QSGW with the vertex run on tetragonal SrPbCl2F2 (P4mm, #99) finished: vertex-corrected QSGW band gap = 6.85 eV, vertex-corrected QSGW direct band gap = 7.03 eV